According to PBE, Sr2NF (strontium nitride fluoride) [R-3m] has a unit cell volume (hexagonal axes, 12 atoms) of 233.7 Å³.
At the RPBE+D3 level, InGaAlP3 [Cm] shows a cell volume V of 269.2 Å³ and a number of formula units Z of 2.